DFT results

r2SCAN+SOC gives Rh₂PtCu₃ intermetallic [Amm2] a volume of the unit cell (Z = 2) of 156.0 Å³.
PET-MAD-S 1.6 (machine-learned potential) gives CrB-type CuZr a volume of the unit cell (8 atoms) of 140.2 Å³ and a volume per atom of 17.53 Å³.
r2SCAN+D3(BJ)-ATM predicts that Rb₂K₂BeP₂ (rubidium potassium beryllium phosphide) [R3m] has a volume of the unit cell (hexagonal axes, Z = 3) of 704.3 Å³ and a volume per atom of 33.54 Å³.
GGA-PBEsol gives AuCu₂Sn intermetallic [Ama2] a volume of the unit cell of 250.8 Å³, a number of atoms in the cell of 16 and a volume per atom of 15.67 Å³.
r2SCAN+rVV10 gives ZnSe [Pbam] a volume of the unit cell (32 atoms) of 725.1 Å³ and a volume per atom of 22.66 Å³.
HSE gives GaAl3PSb3 [R3m] a volume of the unit cell (hexagonal axes) of 649.4 Å³, a number of atoms in the cell of 24 and a volume per atom of 27.06 Å³.
PET-OMat-S (machine-learned potential) gives Al₄HfZrC₅ (aluminum hafnium zirconium carbide) [R3m] a volume of the unit cell (hexagonal axes, 33 atoms) of 396.6 Å³.
rVV10 predicts that C₈H₆N₂O₂S₄ [P-1] has a volume of the unit cell of 267.4 Å³ and a number of atoms in the cell of 22.
PET-OMat-S (machine-learned potential) predicts that Ca₃La₃AlGa₂Si₃ [C2] has a volume of the unit cell of 632.7 Å³, a number of atoms in the cell of 24 and a volume per atom of 26.36 Å³.
GFN1-xTB (tight binding) gives V₄C₃O [Cmmm] a volume of the unit cell (16 atoms) of 140.4 Å³.
rVV10 predicts that W₂MnS₄Se₂ [P3m1] (remark: not the ground state) has a volume of the unit cell of 174.6 Å³ and a number of formula units Z of 1.
GGA-PBE gives calcite-type iron(II) carbonate a volume of the unit cell (hexagonal axes) of 298.2 Å³ and a number of atoms in the cell of 30.
r²SCAN predicts that Bi₃RuAl₂O₉ (bismuth ruthenium aluminum oxide) [P-3m1] has a volume of the unit cell of 169.7 Å³ and a number of formula units Z of 1.
r²SCAN predicts that tungsten mononitride [P6₃mc] has a volume of the unit cell (Z = 8) of 162.1 Å³.
r²SCAN predicts that lutetium monosulfide [P6₃/mmc] has a volume of the unit cell of 78.64 Å³, a number of formula units Z of 2 and a volume per atom of 19.66 Å³.
HSE06+D3 predicts that claudetite I (arsenious oxide) has a volume of the unit cell of 316.2 Å³, a number of atoms in the cell of 20 and a volume per atom of 15.81 Å³.
r2SCAN+D4 gives Li₇O₂I₃ [I4/mmm] a volume of the unit cell of 400.1 Å³, a number of atoms in the cell of 24 and a volume per atom of 16.67 Å³.
OFR2 predicts that CdB2 [P6/mmm] has a volume of the unit cell (Z = 1) of 33.49 Å³ and a volume per atom of 11.16 Å³.
r²SCAN predicts that MgZnO2 [Pmmn] has a volume of the unit cell of 76.10 Å³, a number of atoms in the cell of 8 and a volume per atom of 9.512 Å³.
r2SCAN+rVV10 predicts that CdAl2SiAs4 [P-42m] has a volume of the unit cell (8 atoms) of 185.6 Å³.
MACE-MPA-0 (machine-learned potential) predicts that TaNb₂WC₄ (tantalum niobium tungsten carbide) [Pmm2] has a volume of the unit cell (8 atoms) of 90.59 Å³.
r²SCAN gives Y₃ScC₂S₂ [P3m1] a volume of the unit cell of 145.9 Å³, a number of formula units Z of 1 and a volume per atom of 18.24 Å³.
r²SCAN gives Pd₆Ag₅Al intermetallic [Cmmm] a volume of the unit cell (24 atoms) of 378.5 Å³.
GGA-PBEsol predicts that L21 ZrCo₂Al has a volume of the unit cell (16 atoms) of 215.7 Å³.
HISS predicts that MnPt₂Cd intermetallic [P4/mmm] has a volume of the unit cell of 64.53 Å³ and a number of formula units Z of 1.
r2SCAN+rVV10 predicts that Ag14Mn2Te9 [P-1] has a volume of the unit cell (Z = 1) of 629.0 Å³.
EAM (force field) gives Ti2WPd [P4/mmm] a volume of the unit cell (Z = 1) of 67.02 Å³ and a volume per atom of 16.76 Å³.
GGA-PBEsol predicts that NaCl-type sodium bromide has a volume of the unit cell of 208.6 Å³ and a number of formula units Z of 4.
mBEEF gives Ti₃Ir₂CoAl₃ intermetallic [P-62m] a volume of the unit cell of 129.3 Å³, a number of formula units Z of 1 and a volume per atom of 14.36 Å³.
PET-MAD-S 1.6 (machine-learned potential) gives SrAgF₄ (strontium silver fluoride) [I4/mcm] a volume of the unit cell (Z = 4) of 369.4 Å³.
revPBE+D3 predicts that TaPt₃ intermetallic [P2₁/m] has a volume of the unit cell of 243.7 Å³ and a number of formula units Z of 4.
HISS gives ScZrSi₂As₂ [P4mm] a volume of the unit cell of 108.0 Å³, a number of formula units Z of 1 and a volume per atom of 17.99 Å³.